First-principles data

Q: What does a dielectric-dependent hybrid + spin-orbit coupling give for PbHfO3/SrSnO3 on SrSnO3(001)?
A: The hole barrier from the first layer into the second is 1.436 eV, the calculated first layer's gap is 3.458 eV and the calculated second layer's gap is 4.281 eV.

Q: What does HSE06 + spin-orbit coupling give for the SiGe (96.875% Ge)/AlAsSb (25% Sb) heterojunction, pseudomorphic on Ge(110)?
A: The hole barrier from the first layer into the second is 0.733 eV, the calculated first layer's gap is 0.724 eV and the calculated second layer's gap is 1.260 eV.

Q: What does HSE06 + spin-orbit coupling give for the InSb/HgMgTe (25% Hg) heterojunction, pseudomorphic on InSb(110)?
A: The hole barrier from the first layer into the second is 1.111 eV, the calculated first layer's gap is 0.077 eV and the calculated second layer's gap is 1.777 eV.

Task: estimate the a dielectric-dependent hybrid + spin-orbit coupling result for the Sr0.5Pb0.5HfO3/BaHf0.75Ge0.25O3 heterojunction, pseudomorphic on BaHf0.75Ge0.25O3(001).
Answer: hole barrier from the first layer into the second 0.991 eV, calculated first layer's gap 4.303 eV and calculated second layer's gap 5.848 eV